Within HSE, an O vacancy defect (Vac_O) in monoclinic Ga4SiO8 in #12 (Wyckoff 4i, at 0.35 0 0.54 in direct coordinates) (remark: further charges may be stable) is found to have a charge-state transition level (2+/0) referenced to the VBM of 2.84 eV and a charge-state transition level (2+/0) under the CBM of 1.75 eV.

In substituting for Ge (next to 1 Al and 3 Ge) in AlGeP in P3m1 (1 in 8) was studied in r²SCAN, where its unit-cell parameter a equals 3.924 Å, its c-axis length equals 9.790 Å, its average distance from the impurity site to the 4 nearest atoms equals 2.577 Å and its volumetric strain based on volume per atom equals 2.004 %.